Simulation summary

Q: What does r2SCAN give for LuLiOSe (P4/nmm)?
A: The 5d-projected electron count per Lu site in the occupied bands is 1.4, the VBM-referenced center of mass of the occupied Lu 5d partial DOS is -3.41 eV, the 4f-projected electron count per Lu site in the occupied bands is 14, the VBM-referenced center of mass of the occupied Lu 4f partial DOS is -3.27 eV, the 2p-projected electron count per O site in the occupied bands is 4.9 and the VBM-referenced center of mass of the occupied O 2p partial DOS is -3.23 eV.

Q: What does r2SCAN give for Sc2Zn2Sn (P4/mbm)?
A: The 3d-projected electron count per Sc site in the occupied bands is 2.0, the scandium 3d band centre (filled states only, Fermi level at zero) is -1.50 eV, the 3d-projected electron count per Zn site in the occupied bands is 9.9, the zinc 3d band centre (filled states only, Fermi level at zero) is -7.60 eV, the 5s-projected electron count per Sn site in the occupied bands is 1.5 and the tin 5s band centre (filled states only, Fermi level at zero) is -8.06 eV.

Task: estimate the r2SCAN result for Ba3Bi2RuO9 (P-3c1).
Answer: 5p-projected electron count per Ba site in the occupied bands 5.9, barium 5p band centre (filled states only, Fermi level at zero) -11.97 eV, 6s-projected electron count per Bi site in the occupied bands 1.5, bismuth 6s band centre (filled states only, Fermi level at zero) -8.62 eV, 6p-projected electron count per Bi site in the occupied bands 1.2 and bismuth 6p band centre (filled states only, Fermi level at zero) -4.90 eV

Task: estimate the r2SCAN result for Mo8Ti (I4/mmm).
Answer: 3d-projected electron count per Ti site in the occupied bands 2.8, titanium 3d band centre (filled states only, Fermi level at zero) -1.79 eV, 4d-projected electron count per Mo site in the occupied bands 5.2 and molybdenum 4d band centre (filled states only, Fermi level at zero) -2.70 eV

Task: estimate the r2SCAN result for Co23Hf6 (Fm-3m).
Answer: 5d-projected electron count per Hf site in the occupied bands 3.2, hafnium 5d band centre (filled states only, Fermi level at zero) -2.57 eV, 3d-projected electron count per Co site in the occupied bands 7.8 and cobalt 3d band centre (filled states only, Fermi level at zero) -2.80 eV

Q: What does r2SCAN give for Pt2V3Nb3 (R32)?
A: The 4d-projected electron count per Nb site in the occupied bands is 4.3, the niobium 4d band centre (filled states only, Fermi level at zero) is -2.50 eV, the 3d-projected electron count per V site in the occupied bands is 3.9, the vanadium 3d band centre (filled states only, Fermi level at zero) is -1.65 eV, the 5d-projected electron count per Pt site in the occupied bands is 8.7 and the platinum 5d band centre (filled states only, Fermi level at zero) is -4.58 eV.

Q: What does r2SCAN give for Rh5CoNb2 (Amm2)?
A: The 4d-projected electron count per Nb site in the occupied bands is 4.1, the niobium 4d band centre (filled states only, Fermi level at zero) is -2.96 eV, the 3d-projected electron count per Co site in the occupied bands is 7.7, the cobalt 3d band centre (filled states only, Fermi level at zero) is -2.36 eV, the 4d-projected electron count per Rh site in the occupied bands is 8.2 and the rhodium 4d band centre (filled states only, Fermi level at zero) is -3.02 eV.

Q: What does r2SCAN+rVV10 give for C3H9ClN4O7 (P-1)?
A: The 2p-projected electron count per C site in the occupied bands is 2.5, the VBM-referenced center of mass of the occupied C 2p partial DOS is -4.87 eV, the 1s-projected electron count per H site in the occupied bands is 0.5, the VBM-referenced center of mass of the occupied H 1s partial DOS is -5.52 eV, the 2p-projected electron count per O site in the occupied bands is 4.4 and the VBM-referenced center of mass of the occupied O 2p partial DOS is -3.48 eV.

Q: What does r2SCAN+rVV10 give for C8HN4O2Rb (P2_1/c)?
A: The 2p-projected electron count per N site in the occupied bands is 3.6, the VBM-referenced center of mass of the occupied N 2p partial DOS is -4.02 eV, the 1s-projected electron count per H site in the occupied bands is 0.5 and the VBM-referenced center of mass of the occupied H 1s partial DOS is -8.74 eV.

Task: estimate the r2SCAN result for HfPdPtZn (I-4m2).
Answer: 5d-projected electron count per Hf site in the occupied bands 3.2, hafnium 5d band centre (filled states only, Fermi level at zero) -3.37 eV, 4d-projected electron count per Pd site in the occupied bands 9.3, palladium 4d band centre (filled states only, Fermi level at zero) -4.02 eV, 5d-projected electron count per Pt site in the occupied bands 9.0 and platinum 5d band centre (filled states only, Fermi level at zero) -4.18 eV

Task: estimate the r2SCAN+rVV10 result for NpMnBa3S6 (R-3c).
Answer: 5p-projected electron count per Ba site in the occupied bands 6.0, VBM-referenced center of mass of the occupied Ba 5p partial DOS -12.84 eV, 3d-projected electron count per Mn site in the occupied bands 5.3, VBM-referenced center of mass of the occupied Mn 3d partial DOS -2.93 eV, 6d-projected electron count per Np site in the occupied bands 2.4 and 5f-projected electron count per Np site in the occupied bands 3.9

Task: estimate the r2SCAN result for Cd2Sn3O8 (C2/m).
Answer: 4d-projected electron count per Cd site in the occupied bands 10, VBM-referenced center of mass of the occupied Cd 4d partial DOS -6.04 eV, 5s-projected electron count per Sn site in the occupied bands 0.7, VBM-referenced center of mass of the occupied Sn 5s partial DOS -6.08 eV, 5p-projected electron count per Sn site in the occupied bands 0.9 and VBM-referenced center of mass of the occupied Sn 5p partial DOS -3.42 eV